First-principles data

[r2SCAN+rVV10] C32H20N4 (P-1, No. 2): elastic stiffness constant C45 = -2.8 GPa, elastic stiffness constant C46 = 0.0 GPa, elastic stiffness constant C56 = 0.2 GPa